Compound; Symmetry; Functional; Maximum polar-mode LO frequency ωLO [cm-1]
trigonal Mg₂Ga₂Te₅; P-3m1; r2SCAN and r2SCAN+rVV10; 264